Simulation summary

Calculations on C19H52Br [Pmm2] with r2SCAN+rVV10 yield a magnetization M of 0.0 μB per atom.